{"formula": "FrKHfO3", "sg": "Cmcm", "xc": "r²SCAN", "conduction-band effective mass [mₑ]": 0.40}
{"formula": "Na4Ga3Ge3O12(BH4) sodalite", "xc": "r²SCAN", "conduction-band effective mass [mₑ]": 0.48}
{"formula": "CsTlVS3", "sg": "P-1, No. 2", "xc": "r²SCAN+rVV10", "conduction-band effective mass [mₑ]": 3.50}
{"formula": "K2NaAlSb2", "sg": "Ibam, No. 72", "xc": "r²SCAN+rVV10", "conduction-band effective mass [mₑ]": 0.65}
{"formula": "VFe4AlSi2", "sg": "R-3m, No. 166", "xc": "r²SCAN", "conduction-band effective mass [mₑ]": 3.70}
{"formula": "zavaritskite (bismuth oxyfluoride)", "xc": "r²SCAN", "conduction-band effective mass [mₑ]": 0.53}
{"formula": "Ga5In3P8", "sg": "P3m1, No. 156", "xc": "EV93", "conduction-band effective mass [mₑ]": 0.21}
{"formula": "KLi3TiO4", "sg": "P-1, No. 2", "xc": "r²SCAN", "conduction-band effective mass [mₑ]": 29.00}
{"formula": "RaB2H6", "sg": "R3m, No. 160", "xc": "r²SCAN+SOC", "conduction-band effective mass [mₑ]": 0.93}
{"formula": "Ca3ZnO4", "sg": "Cmmm, No. 65", "xc": "r²SCAN", "conduction-band effective mass [mₑ]": 0.38}
{"formula": "ScY2AlO6", "sg": "C2/m, No. 12", "xc": "SG4", "conduction-band effective mass [mₑ]": 0.90}
{"formula": "Al3GaS4F4", "sg": "P3m1, No. 156", "xc": "rVV10", "conduction-band effective mass [mₑ]": 0.34}
{"formula": "yttrium fluoroselenide", "sg": "P6_3/mmc, No. 194", "xc": "r²SCAN", "conduction-band effective mass [mₑ]": 0.64}
{"formula": "RbInNpCl6", "sg": "P4_2nm, No. 102", "xc": "r²SCAN+rVV10", "conduction-band effective mass [mₑ]": 38.00}
{"formula": "Y3GaInN5", "sg": "Imm2, No. 44", "xc": "r²SCAN", "conduction-band effective mass [mₑ]": 0.17}
{"formula": "SrTi2O5", "sg": "C2, No. 5", "xc": "r²SCAN", "conduction-band effective mass [mₑ]": 1.10}
{"formula": "Ga3BP4", "sg": "I-42m, No. 121", "case": "I-42m atomic arrangement", "xc": "r²SCAN", "conduction-band effective mass [mₑ]": 0.32}
{"formula": "hollandite titanium dioxide", "sg": "I4/m, No. 87", "xc": "GGA-PBEsol", "conduction-band effective mass [mₑ]": 1.57, "lab value": "TiO2 (anatase, I41/amd): electron mass = 1 m_e (smallest effective mass, slightly oxygen-deficient)"}
{"formula": "Mg2ZrGeO6", "sg": "R3, No. 146", "xc": "TPSS", "conduction-band effective mass [mₑ]": 1.03}
{"formula": "Na4Ti5O12", "sg": "C2/m, No. 12", "xc": "r²SCAN", "conduction-band effective mass [mₑ]": 5.20}
{"formula": "alpha-germanium monosulfide", "case": "applied [100]–[010] shear of +5.4%", "xc": "optB88-vdW", "remark": "doubtful: the differences between the cells may be largely numerical noise or rounding", "conduction-band effective mass [mₑ]": 0.29}
{"formula": "Rb2K3InBr6", "sg": "C2/m, No. 12", "xc": "r²SCAN+rVV10", "conduction-band effective mass [mₑ]": 0.80}
{"formula": "BaLaCrO4", "sg": "I4mm, No. 107", "xc": "r²SCAN+U", "conduction-band effective mass [mₑ]": 0.68}
{"formula": "C2H4N2Se2", "sg": "P2_1/c, No. 14", "xc": "vdW-DF-cx", "conduction-band effective mass [mₑ]": 1.15}